{"compound": "NdVO3 (neodymium vanadium oxide)", "space_group": "P-1", "method": "r²SCAN+U and HSE06", "static dielectric constant": 19}
{"compound": "Sb2Te3 (antimony(III) telluride)", "space_group": "C2/m", "system": "Sb_{Te} center, on the 4i (0.43, 0, 0.14) site", "method": "r²SCAN+rVV10 with HSE06 band edges", "remark": "further charges may be stable", "(+/−) charge transition level above the VBM [eV]": 0.37, "(+/−) charge transition level below the CBM [eV]": 0.15}
{"compound": "AlTa4Te6Se2", "space_group": "Imm2", "method": "r²SCAN+rVV10", "net magnetization [μB per atom]": 0.1}
{"compound": "In11Se16", "space_group": "P-4m2", "method": "r²SCAN+rVV10", "atomic volume [Å³ per atom]": 27}
{"compound": "CaSnAs2O8", "space_group": "C2/m", "method": "DFT (r2SCAN)", "isotropic shear modulus μ (Hill approximation) [GPa]": 42.39, "Hill-averaged Young's modulus [GPa]": 104.3, "VRH Poisson's ratio": 0.231, "longitudinal wave speed c_L in a polycrystal [km s⁻¹]": 5.221, "v_t (polycrystal) [km s⁻¹]": 3.089}
{"compound": "LaGaTe2 (lanthanum gallium telluride)", "space_group": "P2_1/m", "system": "I_{Te} center, Wyck. 2e, frac. coords 0.7 0.25 0.42, defect's lowest-energy growth limit", "method": "r²SCAN+rVV10 with HSE06 band edges", "midgap formation energy [eV]": 0.48}
{"compound": "InAl2P3", "space_group": "Cc", "method": "DFT (r2SCAN)", "ρ_calc [g/cc]": 3.28, "decomposition energy ΔE_d (compound minus competing phases) [meV atom⁻¹]": 3, "crystal binding energy relative to isolated atoms [eV per atom]": 3.91}
{"compound": "Ca-Ir-Ga compound Ca4IrGa3", "space_group": "Pmm2", "method": "DFT (r2SCAN)", "ε_2^inter(0.5 eV)": 32, "ε_2^inter(0.75 eV)": 35, "ε_2^inter(1 eV)": 34, "ε_2^inter(1.25 eV)": 21, "ε_2^inter(1.5 eV)": 16, "ε_2^inter(2 eV)": 14}
{"compound": "Na5AgCl6", "space_group": "C2/m", "method": "hybrid DFT (HSE06)", "calculated minimum direct band gap [eV]": 4.99, "calculated band gap including spin-orbit coupling [eV]": 4.83}
{"compound": "Mo-Fe-Ir compound MoFe4Ir", "space_group": "F-43m", "method": "DFT (r2SCAN)", "400–700 nm absorption cross section per volume of a sphere in water in the small-particle limit [μm²/μm³]": 9.5, "700–1350 nm absorption cross section per volume of a sphere in water in the small-particle limit [μm²/μm³]": 3.3}
{"compound": "Ca-Cu-Au compound Ca3CuAu3", "space_group": "C2/m", "method": "DFT (r2SCAN)", "worst-axis ρ_0λ [×10⁻¹⁶ Ω m²]": 25.6}
{"compound": "C13H9MnNO5", "space_group": "Imma", "method": "r²SCAN+rVV10", "heat of formation [eV per atom]": -0.4}
{"compound": "Nb-Pb compound Nb5Pb", "space_group": "Cmmm", "system": "biaxial ε_∥ = +0.5%, (010) plane", "method": "DFT (PBEsol)", "electronic DOS in a window of about ±0.2 eV centered on the Fermi energy [states/eV per atom]": 0.844, "strain energy E_s [meV atom⁻¹]": 0.734, "mean in-plane stress σ_∥ (positive = tensile) [GPa]": 1.194}
{"compound": "Y5Mo2O12", "space_group": "C2", "system": "neutral Y vacancy, site 4c at 0.19 0.5 0.32, Y-rich", "method": "r²SCAN+U", "net magnetic moment change Δμ [μ_B]": -3}
{"compound": "CrTcF6 (chromium technetium fluoride)", "space_group": "C2/m", "method": "r²SCAN+U", "effective density of states in the valence band at 300 K [cm^-3]": 3.1e+20, "energy separation to the next valence band of the same spin [eV]": 2.78, "energy separation between the spin-up and spin-down valence-band maxima [eV]": 1.12}
{"compound": "Y4Te3S", "space_group": "Cmmm", "method": "r²SCAN+rVV10", "bare Drude plasma energy [eV]": 2.48, "smallest principal value of unscreened ħω_p [eV]": 1.72, "ħω of the lowest plasmon [eV]": 16.17, "negative of the ratio of the real to the imaginary part of the permittivity at 633 nm": 0.18, "solar energy absorption of an opaque layer [%]": 54, "fraction of daylight transmitted by a 10-nm-thick film [%]": 53}
{"compound": "CuAlBr4 (copper(I) tetrabromoaluminate)", "space_group": "P-42c", "system": "Be_{Al} center, Δμ from equilibrium with the host's decomposition products", "method": "r²SCAN+rVV10 with HSE06 band edges", "remark": "further charges may be stable", "midgap formation energy [eV]": -0.04}
{"compound": "Ni3CdN (nickel cadmium nitride)", "space_group": "Pm-3m", "system": "(111) surface plane, spin-unpolarized", "method": "DFT (r2SCAN)", "surface energy per unit area [J m-2]": 1.6}
{"compound": "Sc-Hf-Zn compound ScHfZn2", "space_group": "P4/mmm", "method": "DFT (r2SCAN)", "⟨V_Bader⟩(Sc) [Å³]": 12.0, "⟨V_Bader⟩(Hf) [Å³]": 17.2, "⟨V_Bader⟩(Zn) [Å³]": 21.4}
{"compound": "Rb4P2S6", "space_group": "P2_1/c", "method": "r²SCAN+rVV10", "heat of formation [eV per atom]": -1.1}
{"compound": "Ag2Mo2O7", "space_group": "P-1", "system": "Mo vacancy, site 2i at 0.33 0.32 0.75, in equilibrium with the phases into which the crystal would decompose", "method": "r²SCAN with HSE06 band edges", "remark": "further charges may be stable", "ΔE_f(q = -1) with the Fermi energy at the VBM [eV]": 5.43, "ΔE_f(q = -2) with the Fermi energy at the VBM [eV]": 6.79, "ΔE_f(q = -3) with the Fermi energy at the VBM [eV]": 9.43, "ΔE_f(q = -4) with the Fermi energy at the VBM [eV]": 12.09, "ΔE_f(q = -5) with the Fermi energy at the VBM [eV]": 13.86}
{"compound": "podlesnoite (BaCa2(CO3)2F2)", "system": "O_{F} center", "method": "r²SCAN with HSE06 band edges", "unpaired electron count at charge +1": 0.00, "unpaired electron count at charge 0": 1, "unpaired electron count at charge -1": 0.00}
{"compound": "Ni-Ag-Ga compound Ni2AgGa2", "space_group": "P-3m1", "system": "in the unit cell of Pt2AgGa2", "method": "PBEsol+SOC", "electronic DOS in a window of about ±0.2 eV centered on the Fermi energy [states/eV per atom]": 0.566}
{"compound": "C2H2BrN3", "space_group": "Pbca", "method": "r²SCAN+rVV10", "E_above_hull [meV atom⁻¹]": 294, "crystal binding energy relative to isolated atoms [eV per atom]": 4.44, "ρ_calc [g/cc]": 2.42}